crystal  space group  method  calculated band gap [eV]
rhombohedral Bi₂Sb₂Te₃Se₃  R3m  HSE06+D3  0.37